First-principles data

dicalcium cuprate (Ca₂CuO₃) (Immm), neutral O vacancy defect, 2d site (0.5, 0, 0.5), under O-rich conditions; DFT-r2SCAN; defect formation energy without geometry optimisation: 3.59 eV; change in total magnetization: 0.0 μ_B
CsK₂HoP₂O₈ (P-3m1), Cs vacancy defect, growth conditions most conducive to defect formation; r2SCAN with HSE06 band edges (remark: further charges may be stable); formation energy with the Fermi level at midgap: -0.28 eV
CrAlIn₂Se₆ (C2/c); DFT-r2SCAN; K_0: 59 GPa
RhTiSi, (100) slab, around 12 Å in thickness; DFT-HSE06; electron work function: 3.3 eV
CuSrCsBr₄ (P2₁/m); r2SCAN+rVV10 shifted to the HSE06 gap; RI (long-wavelength limit): 1.81; optical permittivity ε_opt: 3.27; index of refraction at 589 nm: 1.84; optical anisotropy Δn in the long-wavelength limit: 0.036; double refraction for 589 nm light: 0.039; Abbe number: 34
Rh₂BiCaO₆ (R3); DFT-r2SCAN; resistivity–mean free path product along the worst axis: 95.1 ×10⁻¹⁶ Ω m²; spin polarisation of the current: -12 %
GaAgLaCa (F-43m); DFT-r2SCAN; lowest q = 0 optical phonon frequency ν_opt (minus sign if imaginary): 70.76 cm^-1
xenotime-type scandium orthoarsenate, Si dopant on an As site; r2SCAN with HSE06 band edges (remark: further charges may be stable); ZPL energy for electron capture by the 0 charge state: 4.59 eV; relaxation energy E_rel (electron capture, initial charge 0): 1.18 eV; average vibrational quantum for electron capture by a centre of charge 0: 66 meV; Huang–Rhys factor S (lower bound, electron capture, q = 0): 17.9; classical nonradiative multiphonon (NMP) barrier for electron capture in charge state 0: 2.45 eV; peak photon energy emitted if electron capture by the 0 charge state is radiative: 3.41 eV